Computed values

Q: What does r²SCAN give for monoclinic La2Ni2Ge2C (C2/m) (remark: metallic, and in good metals electrons carry most of the heat)?
A: The bulk over shear modulus is 2.24, the longitudinal sound speed is 4.30 km/s, the transverse sound speed is 2.27 km/s, the mean sound speed is 2.54 km/s, the Debye temperature is 285 K and the minimum lattice thermal conductivity is 0.70 W/(m K).

Q: What does r2SCAN+rVV10 give for Cs2Se5 (C2/m)?
A: The energy above hull is 10 meV/atom, the cohesive energy is 2.89 eV/atom and the density is 4.68 g/cm³.

Task: estimate the r2SCAN+rVV10 result for rhombohedral AcAgTeSe (R-3m).
Answer: mean Bader basin volume (Ag) 24.1 Å³, mean Bader basin volume (Ac) 26.0 Å³, mean Bader basin volume (Te) 38.9 Å³ and mean Bader basin volume (Se) 35.6 Å³

Q: What does r²SCAN give for LuY7O12 (I212121)?
A: The largest shear thickness coupling k2 is 0.0 %, the largest clamped film e31f is 0.02 C/m² and the largest harvesting figure is 0 GPa.

Task: estimate the r²SCAN result for tetragonal LaAg2GaGe (P4/nmm).
Answer: permittivity at 633 nm (ε1) -1.3 and permittivity at 633 nm (ε2) 15

Q: What does HSE06 give for hexagonal InGa3Se4 (P63mc)?
A: The computed least direct gap is 1.55 eV and the computed band gap with spin-orbit coupling is 1.52 eV.

Task: estimate the HSE06 result for Al on Si's site in Al2Si2O7 (C2/m) (remark: The perfect crystal gains by a distortion that a defect or a carrier set off in another calculation, so it is probably unstable at 0 K, and these numbers are for the undistorted form).
Answer: transition level above valence band (0/-1) 1.69 eV and transition level below conduction band (0/-1) 5.60 eV

Q: What does r²SCAN give for HfPd2Pt (I4/mmm)?
A: The states at Fermi level with spin-orbit coupling is 0.36 per eV per atom.

Q: What does r²SCAN give for CrAlB (Cmcm)?
A: The shear modulus is 160 GPa and the Young's modulus is 380 GPa.

Task: estimate the r2SCAN with spin–orbit coupling result for monoclinic Tl2CS3 (C2/c).
Answer: undoped Seebeck coefficient (best conducting, 900 K) -418 μV/K, undoped Seebeck coefficient (second, 900 K) -102 μV/K and undoped Seebeck coefficient (third, 900 K) -374 μV/K

Q: What does r2SCAN+rVV10 give for recoil-free γ-ray resonance absorption by antimony-121 in tetragonal Fr4InSbCl12 (P4/mmm)?
A: The isomer shift against InSb (Sb) is 4.59 mm/s, the quadrupole coupling (Sb) is 0.35 mm/s, the field gradient Vzz (Sb) is -0.79 ×10²¹ V/m² and the field gradient's asymmetry (Sb) is 0.00.

Task: estimate the r²SCAN result for trigonal La3MgAl2 (P-3m1).
Answer: field gradient Vzz (Mg) -0.05 ×10²¹ V/m², field gradient's asymmetry (Mg) 0.00, quadrupole coupling size (Mg) 0.229 MHz and highest NQR line (Mg) 0.069 MHz